Calculated properties

## PdSiZr (space group No. 62), Hf_Zr, 1 out of 8
PBEsol+DMFT results
maximum dynamically screened moment of a d shell in the paramagnetic state: 0.027 μ_B
highest instantaneous on-site magnetic moment of the d electrons: 0.797 μ_B

## a-Mg0.5Ta0.5O1.07N0.46 in contact with GaN
DFT (r2SCAN) results
remark: a learned potential made the glass
insulator density: 6.417 g/cm3
ε∞ of the gate dielectric: 4.438

## CsHoS4Si (space group No. 19)
r²SCAN+rVV10 results
electron effective mass: 1.50 m₀

## Mg2Ni2RuZn5 (space group No. 127)
DFT (r2SCAN) results
Ni 3d projected DOS at the Fermi level (states/eV per Ni atom): 0.36
Ru 4d projected DOS at the Fermi level (states/eV per Ru atom): 0.50
Zn 3d projected DOS at the Fermi level (states/eV per Zn atom): 0.006

## AgO6PdTe (space group No. 163)
DFT (r2SCAN) results
d ln M/d ln V: -0.02
bulk modulus under hydrostatic loading: 106 GPa

## BiO6PdSb (space group No. 163)
DFT (r2SCAN) results
one-dimensional r.m.s. amplitude of vibration of bismuth atoms at 298 K: 0.076 Å
one-dimensional r.m.s. amplitude of vibration of palladium atoms at 298 K: 0.059 Å
one-dimensional r.m.s. amplitude of vibration of antimony atoms at 298 K: 0.062 Å
one-dimensional r.m.s. amplitude of vibration of oxygen atoms at 298 K: 0.085 Å

## BaIr3Zn2 (space group P6/mmm)
DFT (r2SCAN) results
Js: 0.082 T
spin polarisation P(EF): -57 %

## Gd2O12W3 (space group No. 60)
DFT (r2SCAN) results
mh* along c: 20 m₀
hole effective mass along b: 36 m₀
hole eff. mass (a direction): 41 m₀

## YCo4In (space group F-43m)
DFT (r2SCAN) results
minimum Co–Co interatomic distance: 2.49 Å
dNN(Co–In): 2.94 Å
dNN(Y–Co): 2.94 Å

## AgBrCl6Mo (space group No. 1)
r²SCAN+rVV10 results
average Bader volume of Ag: 22.4 Å3
average Bader volume of Mo: 11.1 Å3
average Bader volume of Br: 34.5 Å3
average Bader volume of Cl: 27.8 Å3

## Co2Ga3Rh (space group No. 123)
DFT (r2SCAN) results
stiffness matrix element C11: 277 GPa
stiffness matrix element C12: 149 GPa
stiffness matrix element C13: 145 GPa
stiffness matrix element C33: 320 GPa
stiffness matrix element C44: 107 GPa
stiffness matrix element C66: 111 GPa

## rock-salt FRb
r²SCANh results
unit-cell parameter a: 5.624 Å
experiment: a = 5.64 Å (298 K)

## tetragonal LaO4V (space group No. 141), Cl_O
r²SCAN with HSE06 band edges results
(1+/0) thermodynamic transition level above the valence band edge: 3.14 eV
(1+/0) thermodynamic transition level below the conduction band edge: 1.44 eV

## Ga2Si2Y5 (space group No. 64)
DFT (r2SCAN) results
Y 4d electron count per atom (filled states): 2.0
barycentre of the filled part of the Y 4d band referenced to the Fermi energy: -1.83 eV
Ga 4s electron count per atom (filled states): 1.2
barycentre of the filled part of the Ga 4s band referenced to the Fermi energy: -6.06 eV
Ga 4p electron count per atom (filled states): 2.4
barycentre of the filled part of the Ga 4p band referenced to the Fermi energy: -1.36 eV

## Gd2SCl4 (space group C2/c)
DFT (r2SCAN) results
distance to the convex hull: 2 meV/atom
cohesive energy: 4.86 eV atom⁻¹
ρ: 4.85 g/cm3

## BiMn2Pd9 (space group No. 123)
DFT (r2SCAN) results
formation energy from the elements: -0.32 eV atom⁻¹

## BaCu3O4(0 0 1) (space group No. 65), top layer a half-occupied layer of Ba, then Cu3O4
DFT (r2SCAN) results
scalar surface stress ½ Tr f (positive if tensile): 0.1 N/m

## Tl2HgSnS4 (space group I-42m)
HSE06 with spin-orbit coupling where it matters, over all directions results
electron effective mass: 0.53 m₀

## Li4Cd2P2Se (space group P-3m1)
DFT (r2SCAN) results
volume: 18.8 Å^3/atom

## monoclinic Al2O3(100) grown on tetragonal CuInTe2(001)
r²SCAN+rVV10 with HSE06 band edges results
valence band lineup (Al2O3 measured from CuInTe2): -2.40 eV
conduction band lineup (Al2O3 measured from CuInTe2): 3.41 eV

## V2C (space group Pbcn), at 600 K
DFT (r2SCAN) results
median free path ℓ of the phonons that carry heat: 36 nm
κ-weighted median phonon speed: 3.4 km/s
median relaxation time of heat-carrying phonons: 13 ps

## Cd2Hg2Se3S (space group Pm)
MVS results
strong-absorption onset (α = 10 μm⁻¹): 2.640 eV
R(589 nm): 19.41 %
589 nm refractive index: 2.556
extinction coefficient at 589 nm: 0.206
193 nm refractive index: 2.078
extinction coefficient at 193 nm: 1.652

## Al2Si2O5(OH)4 (space group P1)
DFT (r2SCAN) results
refractive index for light polarized at θ = 87° from z and φ = −148° from x: 1.564
refractive index for light polarized at θ = 82° from z and φ = −58° from x: 1.570
refractive index for light polarized at θ = 9° from z and φ = 100° from x: 1.579

## C20H17NO8S2 (space group P1)
r²SCAN+rVV10 results
band gap pressure coefficient: -214 meV/GPa
calculated V(dE_g/dV): 2.15 eV
calculated dE_g^dir/d ln V: 1.84 eV
bulk modulus under hydrostatic loading: 10.1 GPa

## MgO6PtTe (space group No. 163)
DFT (r2SCAN) results
stiffness matrix element C11: 316 GPa
stiffness matrix element C12: 120 GPa
stiffness matrix element C13: 73.7 GPa
stiffness matrix element C33: 147 GPa
stiffness matrix element C44: 62.1 GPa
stiffness matrix element C15: -15.9 GPa

## MoN2Zn (space group No. 186), +2% (10-10) biaxial strain
DFT (PBEsol) results
volume: 10.7 Å^3/atom

## C7H12ClO6P (space group No. 2)
r²SCAN+rVV10 results
principal EFG component Vzz at the P site: 2.34 ×10²¹ V/m²
η of the EFG at P: 0.90
principal EFG component Vzz at the Cl site: 36.5 ×10²¹ V/m²
η of the EFG at Cl: 0.06
magnitude of CQ(Cl): 72.2 MHz
highest ν_NQR(Cl): 36.1 MHz

## monoclinic Ga2O3, S_O–F_O complex
hybrid DFT (HSE06) results
metastable (4+/3+) thermodynamic transition level above the valence band edge: 0.31 eV
metastable (4+/3+) thermodynamic transition level below the conduction band edge: 3.87 eV
metastable (3+/2+) thermodynamic transition level above the valence band edge: 1.81 eV
metastable (3+/2+) thermodynamic transition level below the conduction band edge: 2.37 eV
metastable (2+/1+) thermodynamic transition level above the valence band edge: 0.68 eV
metastable (2+/1+) thermodynamic transition level below the conduction band edge: 3.50 eV

## BiScO3 (space group R3c)
DFT (r2SCAN) results
high-frequency relative permittivity: 5.43
ε_ion: 29.7
RI: 2.33
optical birefringence: 0.070
sub-bandgap reflectance: 0.160
electronic dipole polarizability: 9.82 Å³ per formula unit

## Ag2Au5Ga (space group Pbam)
DFT (r2SCAN) results
resistivity–mean free path product along the worst axis: 16.3 ×10⁻¹⁶ Ω m²

## AgIn5Mg6 (space group No. 65)
DFT (r2SCAN) results
unscreened Drude ħω_p: 7.94 eV
smallest principal Drude plasma energy ħω_p: 7.65 eV
lowest plasmon energy: 11.35 eV
quasi-static Q_LSPR (−ε1/ε2) at 633 nm: 0.85
solar energy absorption of an opaque layer: 17 %
luminous transmittance of a 10 nm thick film: 13 %

## Cs2O6PuY (space group No. 225)
DFT (r2SCAN) results
size of the spin moment per plutonium atom with spin-orbit interaction included: 1.11 μ_B